First-principles data

Formula, Symmetry, Functional, Pd–Sn nearest-neighbor distance [Å], Pd–In nearest-neighbor distance [Å], Ba–Sn nearest-neighbor distance [Å]
BaPdIn2Sn, I4mm, r2SCAN, 2.68, 2.72, 3.56